First-principles data

Within optB88-vdW, Ag2Au2TeSe (space group No. 35) is found to have a unit cell volume of 313.2 Å³ and a number of formula units Z of 2. Within DFT (LDA), GeTiO3 (space group No. 38) is found to have a volume of the conventional unit cell (10 atoms) of 116.0 Å³. FeNi3 (space group No. 59) was studied in DFT-r2SCAN, where its cell volume V (Z = 2) equals 86.64 Å³. LaCuSb (space group No. 109) was studied in MS-PBEl, where its cell volume V equals 293.7 Å³ and its number of formula units Z equals 4. Al8P3As4Sb (space group No. 6) was studied in rMS-RPBEl, where its unit cell volume equals 371.7 Å³ and its number of formula units Z equals 1. Within DFT-HSE06, stannite Cu2ZnGeSe4 is found to have a volume of the conventional unit cell of 353.8 Å³ and a number of atoms in the cell of 16. Within LAK, Zn2LaCu (space group No. 216) is found to have a cell volume (Z = 4) of 329.4 Å³ and a volume per atom of 20.59 Å³. Fr2ZnF5 (space group No. 123) was studied in DFT-HSE06, where its volume of the unit cell (Z = 1) equals 185.7 Å³ and its volume per atom equals 23.22 Å³.